Computed values

The (211) surface of NaYTiO4 (Pbcm) (ending in Na2O over 2 O, from the bulk band edges) was studied in HSE, where its surface ionization energy equals 6.96 eV.

Within r²SCAN+D3(BJ), MoSSe (Pmmn, #59) is found to have a volume of 19.3 Å³/atom.

Ba$_{2}$Ca$_{2}$SbAsO (I4mm, #107) (T/K = 600) was studied in r²SCAN+rVV10, where its lattice thermal conductivity within one 100 nm grain (a) equals 1.5 W/(m K), its lattice thermal conductivity within one 100 nm grain (b) equals 1.5 W/(m K) and its lattice thermal conductivity within one 100 nm grain (c) equals 0.52 W/(m K).

Within DD-RSH-CAM, O on P's site in BaP10 (Cmc21) (site 4a at 0 0.19 0.58) is found to have a transition level above valence band (+1/-1) of 1.19 eV and a transition level below conduction band (+1/-1) of 0.85 eV.

MgZrPtAg (F$\bar{4}$3m, #216) was studied in GGA-PBEsol, where its lowest optical phonon at the zone centre (negative if imaginary) equals 74.03 cm⁻¹, its electron-phonon coupling constant λ equals 0.712 and its electrons' mean free path at 300 K equals 2.767 nm.

Within r²SCAN, Sc2Hf3GeSe10 (P-1) is found to have a bulk modulus of 36 GPa.

Within GGA-PBEsol, Be$_{2}$Ge$_{2}$P$_{3}$As (C2, #5) is found to have a lowest optical phonon at the zone centre (negative if imaginary) of 119.4 cm⁻¹.

CoN (F-43m) (-4.5% uniaxial strain along [110], other dimensions held) was studied in LDA, where its lowest optical phonon at the zone centre (negative if imaginary) equals 702.1 cm⁻¹.